Simulation summary

formula; space group; functional; remark; result
orthorhombic niobium boride (Nb₃B₄); Immm; WC; -; volume of the unit cell (Z = 2) 144.2 Å³
tetragonal tantalum chromium hydride (TaCrH₃); P4/nmm; r²SCAN; -; cell volume V (Z = 2) 84.20 Å³
tetragonal Cd₂TiSiO₆; P4/mmm; GGA-PBE; -; "unit-cell volume 105.9 Å³; number of formula units Z 1; volume per atom 10.59 Å³"
cubic intermetallic Ca₃Zn; Pm-3m; PET-OMat-S (machine-learned potential); -; "unit cell volume 130.4 Å³; number of formula units Z 1"
monoclinic Si₂HCl₅; P2₁/c; rVV10; -; "unit-cell volume 812.5 Å³; number of atoms in the cell 32"
cubic bismuth iron oxide (Bi₃FeO); Pm-3m; MACE-MPA-0 (machine-learned potential); not the ground state; cell volume (5 atoms) 125.1 Å³
rhombohedral Hf₄CN₃; R-3m; r2SCAN+rVV10; -; "volume of the unit cell (hexagonal axes) 282.0 Å³; number of atoms in the cell 24"
orthorhombic barium tin titanium oxide (Ba₃SnTi₂O₉); Amm2; rigid-ion Morse (force field); doubtful; unit-cell volume (30 atoms) 397.3 Å³
hexagonal CsSn₂AsBr₂; P-6m2; GGA-PBEsol; -; "volume of the unit cell 193.7 Å³; number of atoms in the cell 6"
Ga3AlN4; Pm; r2SCAN+rVV10; -; "cell volume V 88.56 Å³; number of formula units Z 1"
tetradymite Bi₂Te₂S; -; PBE+D3(BJ); -; conventional cell volume (hexagonal axes, 15 atoms) 456.8 Å³
orthorhombic nickel tantalum oxide (Ni₃Ta₇O₂₀); Cmmm; r²SCAN; -; "unit cell volume 679.8 Å³; number of atoms in the cell 60; volume per atom 11.33 Å³"
monoclinic thallium yttrium sulfide (Tl₅YS₄); P2/m; r2SCAN+rVV10; -; volume of the conventional unit cell (Z = 1) 280.0 Å³
Cs4HFCl2; Cmmm; SevenNet-0 (machine-learned potential); -; "volume of the conventional unit cell (16 atoms) 569.8 Å³; volume per atom 35.61 Å³"
orthorhombic calcium copper phosphide (CaCuP); Amm2; r²SCAN; -; "unit cell volume 111.2 Å³; number of atoms in the cell 6"
rhombohedral Ni₄Ge₃P₉; R-3; r²SCAN; -; "conventional cell volume (hexagonal axes) 1479 Å³; number of atoms in the cell 96"
hexagonal beryllium platinum selenide (BePtSe₃); P6₃/mmc; r2SCAN+rVV10; -; unit cell volume (Z = 2) 215.9 Å³
wurtzite magnesium telluride; -; SCAN; -; "cell volume V (Z = 2) 134.4 Å³; volume per atom 33.59 Å³"
cubic perovskite barium titanate; -; PET-OMAD-S+D3(BJ) (machine-learned potential); -; cell volume V (Z = 1) 61.48 Å³
orthorhombic cesium tin oxide (Cs₂SnO₂); Pnma; r2SCAN+rVV10; -; cell volume (Z = 4) 554.4 Å³
orthorhombic intermetallic NaRhSn; Pnma; r²SCAN; -; "unit cell volume (Z = 4) 249.5 Å³; volume per atom 20.79 Å³"
tetragonal copper cadmium gallium telluride (CuCd₂GaTe₄); I-4; r2SCAN+rVV10; -; "cell volume V 489.0 Å³; number of atoms in the cell 16"
tetragonal intermetallic NiCu₂; I4/mmm; EAM (force field); -; "volume of the unit cell 69.21 Å³; number of atoms in the cell 6"
hexagonal intermetallic LaRh₃Ga₂; P6/mmm; r²SCAN; -; "cell volume 104.9 Å³; number of formula units Z 1"
RuSi2; Fm-3m; DFT-LDA; -; volume of the unit cell (12 atoms) 175.1 Å³
triclinic Sr₂₁Zn₄₁Si₃P₄₀; P1; LAK; -; unit cell volume (105 atoms) 2228 Å³
orthorhombic intermetallic SrRu₂Ga₅; Immm; r²SCAN; -; "cell volume V 297.5 Å³; number of formula units Z 2"
orthorhombic intermetallic NiRh₂; Immm; r²SCAN; -; "unit cell volume 77.04 Å³; number of formula units Z 2"
LaTaO4; Cmc21; SevenNet-0+D3(BJ) (machine-learned potential); -; unit cell volume (Z = 4) 329.6 Å³
rhombohedral Mg₃Hg₄S₅Se₂; R3m; GGA-PBEsol; -; "unit cell volume (hexagonal axes) 1056 Å³; number of atoms in the cell 42"
monoclinic lanthanum yttrium oxide (LaY₃O₆); Pm; MACE-MPA-0 (machine-learned potential); -; "unit cell volume 146.0 Å³; number of formula units Z 1; volume per atom 14.60 Å³"
tetragonal intermetallic WMo₂Al; P4₂/mmc; r²SCAN; -; "unit-cell volume 121.6 Å³; number of atoms in the cell 8"